First-principles data

According to MACE-MPA-0 (machine-learned potential), rhombohedral V₃Mo₃Sn₂ (No. 155) has a unit cell volume (hexagonal axes, 24 atoms) of 384.1 Å³.

At the r2SCAN level, RbMgMnSb2 (Cmme) shows a cell volume (Z = 4) of 634.2 Å³.